Computed values

LiNbF6 (Fm-3m)
functional: PBE0
unit cell volume (Z = 4): 483.6 Å³
volume per atom: 15.11 Å³

Pt10LiPdAg4 (Cmmm)
functional: DFT (PBEsol)
remark: doubtful: it relaxed to a cell whose proportions differ from the given one's by over 8%
unit cell volume (32 atoms): 483.0 Å³